- (1 1 $\bar{2}$)-oriented monoclinic HfTeO$_{5}$ surface in C2/c: r2SCAN+rVV10 VBM depth below vacuum 7.2 eV
- (0 0 1)-oriented monoclinic LaV$_{3}$O$_{9}$ surface in P2$_{1}$/m, 2 O termination above VO, from the bulk band edges: r2SCAN VBM depth below vacuum 7.9 eV
- (2 0 $\bar{1}$)-oriented monoclinic C$_{8}$H$_{4}$O$_{4}$Sn surface in C2, H (out of HC) termination above HO (out of HCO), C, C (out of HCO), C (out of HC) and C, from the bulk band edges: HSE06 VBM depth below vacuum 6.7 eV
- Ba3RuN3 in P63/m, (0001) surface, 10.9 Å film: LDA VBM depth below vacuum 1.6 eV
- (1 1 2)-oriented tetragonal CaAg$_{2}$ZrF$_{8}$ surface in I$\bar{4}$, 3 F termination above CaAg$_{2}$ZrF, from the bulk band edges: r2SCAN VBM depth below vacuum 6.8 eV
- Al10Ge2O19 in Cmc21, (010) surface, ending in AlO2 over Al, from the bulk band edges: r2SCAN VBM depth below vacuum 7.8 eV
- (1 0 0)-oriented monoclinic TaIrO$_{4}$ surface in C2/m, 11.9 Å slab: r2SCAN VBM depth below vacuum 6.6 eV
- (0 0 1)-oriented tetragonal Cu$_{2}$MgSnTe$_{4}$ surface in I$\bar{4}$2m, a half-occupied layer of Cu termination above 2 Te, from the bulk band edges: HSE06 VBM depth below vacuum 5.1 eV
- (0 1 0)-oriented orthorhombic K$_{2}$Cu(CO$_{3}$)$_{2}$ surface in Fdd2, O termination above O, a half-occupied layer of C and KO, from the bulk band edges: r2SCAN VBM depth below vacuum 6.1 eV
- (1 0 0)-oriented tetragonal In$_{2}$BSb$_{3}$ surface in I$\bar{4}$m2, 4.2 Å slab: PBEsol VBM depth below vacuum 4.2 eV
- (0 1 0)-oriented triclinic BiZn$_{2}$VO$_{6}$ surface in P$\bar{1}$, ZnO termination above O, from the bulk band edges: HSE06 VBM depth below vacuum 7.3 eV
- triclinic Ca$_{2}$(Se$_{2}$O$_{5}$)(SeO$_{3}$) in P$\bar{1}$, (0 1 0) surface plane, O termination above O, Se and Se, from the bulk band edges: r2SCAN VBM depth below vacuum 6.7 eV
- Rb2Pt3US6 in Fmmm, (010) surface, terminated by a half-occupied layer of Rb over Rb, from the bulk band edges: HSE06 VBM depth below vacuum 3.9 eV
- (1 0 3)-oriented orthorhombic Na$_{3}$Ca$_{2}$TaO$_{6}$ surface in Fddd: r2SCAN VBM depth below vacuum 4.4 eV
- (1 0 0)-oriented orthorhombic BaAl$_{4}$O$_{7}$ surface in Pmn2$_{1}$, a half-occupied layer of BaO termination above Al, from the bulk band edges: HSE06 VBM depth below vacuum 6.8 eV
- (0 1 0)-oriented monoclinic Sr$_{2}$GeF$_{8}$ surface in C2/m, 2 F termination above Sr$_{2}$GeF$_{4}$, from the bulk band edges: HSE06 VBM depth below vacuum 9.5 eV
- (1 1 1)-oriented monoclinic SbSe$_{2}$ surface in C2/m, Se termination above Se and Sb, from the bulk band edges: r2SCAN+rVV10 VBM depth below vacuum 5.4 eV
- HgAs2 in P-3m1, (0001) surface, ending in Hg over As, from the bulk band edges: HSE06 VBM depth below vacuum 4.7 eV
- (0 1 1)-oriented orthorhombic OsBr$_{4}$ surface in Pbca, Br (out of OsBr$_{3}$) termination above Br (out of OsBr$_{3}$), OsBr$_{2}$ (out of OsBr$_{3}$), Br, OsBr$_{2}$ (out of OsBr$_{3}$) and Br, from the bulk band edges: r2SCAN+rVV10 VBM depth below vacuum 6.0 eV
- (1 0 1)-oriented orthorhombic In$_{2}$TiO$_{3}$ surface in Pnma, In termination above In and O, from the bulk band edges: HSE06 VBM depth below vacuum 4.8 eV
- (1 0 $\bar{1}$)-oriented monoclinic Sr$_{2}$SiTe$_{2}$S$_{2}$ surface in P2$_{1}$/m, Sr termination above Te, from the bulk band edges: r2SCAN+rVV10 VBM depth below vacuum 4.1 eV
- (10$\bar{1}$1)-oriented 2H-AgCoO$_{2}$ surface, a half-occupied layer of Co termination above O, from the bulk band edges: HSE06 VBM depth below vacuum 5.7 eV
- (1 $\bar{1}$ 1)-oriented triclinic C$_{20}$H$_{24}$N$_{2}$O$_{14}$Rb$_{2}$ surface in P$\bar{1}$, H (out of HO$_{2}$) termination above O (out of HO), a half-occupied layer of H, HO, H (out of HO), 2 O (out of HO$_{2}$) and H, from the bulk band edges: r2SCAN+rVV10 VBM depth below vacuum 6.2 eV
- Ca4RuO6 in R-3c, (11-20) surface: r2SCAN VBM depth below vacuum 2.8 eV